First-principles data

Calculations on tetragonal Mg2Pd5Sb2 (P4/mmm, #123) with r²SCAN yield a ρ × λ (worst axis) of 22.0 ×10⁻¹⁶ Ω m².
With r²SCAN, we obtain for rhombohedral CrMn3Se6 (R3, #146) a ρ × λ (worst axis) of 50.6 ×10⁻¹⁶ Ω m² and a degree of transport spin polarisation of 100 %.
Calculations on tetragonal RhRuSbTi (I-4m2, #119) with r²SCAN yield a ρ × λ (worst axis) of 90.3 ×10⁻¹⁶ Ω m².
With r²SCAN, we obtain for rhombohedral Co2Ni15Y2 (R-3m, #166) a ρ × λ (worst axis) of 15.8 ×10⁻¹⁶ Ω m² and a degree of transport spin polarisation of 62 %.
With r²SCAN, we obtain for orthorhombic Al3La2Sn3 (Pmmm, #47) a ρ × λ (worst axis) of 14.5 ×10⁻¹⁶ Ω m².
With r²SCAN, we obtain for MnCo3 (I4/mmm) a ρ × λ (worst axis) of 13.3 ×10⁻¹⁶ Ω m² and a degree of transport spin polarisation of 64 %.
Calculations on Sr2Ni3Al9 (C2/c) with r²SCAN yield a ρ × λ (worst axis) of 64.9 ×10⁻¹⁶ Ω m².
Calculations on tetragonal CuY2Zn7 (P-4m2, #115) with r²SCAN yield a ρ × λ (worst axis) of 13.3 ×10⁻¹⁶ Ω m².
With r²SCAN+rVV10, we obtain for orthorhombic HfSbTe (Immm, #71) a ρ × λ (worst axis) of 200 ×10⁻¹⁶ Ω m².
With r²SCAN, we obtain for tetragonal O2Sc4Si3Y2 (I4/mmm, #139) a ρ × λ (worst axis) of 87.7 ×10⁻¹⁶ Ω m² and a degree of transport spin polarisation of 16 %.
Calculations on Mg2Cu3Si (P63/mmc) with r²SCAN yield a ρ × λ (worst axis) of 20.6 ×10⁻¹⁶ Ω m².
With r²SCAN, we obtain for hexagonal Ag6La2Y (P6/mmm, #191) a ρ × λ (worst axis) of 17.3 ×10⁻¹⁶ Ω m².
Calculations on tetragonal Ag2InZn (P4/mmm, #123) with r²SCAN yield a ρ × λ (worst axis) of 16.6 ×10⁻¹⁶ Ω m².
Calculations on orthorhombic ordered Ba0.5Sr0.5Pd (Amm2, #38) with r²SCAN yield a ρ × λ (worst axis) of 191 ×10⁻¹⁶ Ω m².
Calculations on rhombohedral AgIn2Zn (R-3m, #166) with r²SCAN yield a ρ × λ (worst axis) of 13.8 ×10⁻¹⁶ Ω m².
With r²SCAN, we obtain for monoclinic CoFe5 (P2/m, #10) a ρ × λ (worst axis) of 10.1 ×10⁻¹⁶ Ω m² and a degree of transport spin polarisation of 59 %.
Calculations on MnPt6Ge (P4/mmm) with r²SCAN yield a ρ × λ (worst axis) of 16.7 ×10⁻¹⁶ Ω m².
Calculations on orthorhombic Pd2Sn4Sr (Pnma, #62) with r²SCAN yield a ρ × λ (worst axis) of 31.1 ×10⁻¹⁶ Ω m².
Calculations on rhombohedral Nd2Zn17 (R-3m, #166) with r²SCAN yield a ρ × λ (worst axis) of 21.9 ×10⁻¹⁶ Ω m².
Calculations on monoclinic Ag4Pt (C2/m, #12) with r²SCAN yield a ρ × λ (worst axis) of 13.4 ×10⁻¹⁶ Ω m².
With r²SCAN, we obtain for monoclinic Ca2Ni2Zn (C2/c, #15) a ρ × λ (worst axis) of 26.0 ×10⁻¹⁶ Ω m².
With r²SCAN, we obtain for tetragonal AgBa2In3Pd4 (P-4m2, #115) a ρ × λ (worst axis) of 28.3 ×10⁻¹⁶ Ω m².
With r²SCAN, we obtain for rhombohedral Ga2Mg2Zn15 (R-3m, #166) a ρ × λ (worst axis) of 15.5 ×10⁻¹⁶ Ω m².
Calculations on Y2TaRu5B2 (P4/mbm) with r²SCAN yield a ρ × λ (worst axis) of 21.7 ×10⁻¹⁶ Ω m².